DFT results

We ran r²SCAN on Sc2ZrPd3 [Cmmm] and found that its ε′(633 nm) is -6.5 and its imaginary part of the dielectric function at 633 nm is 7.0.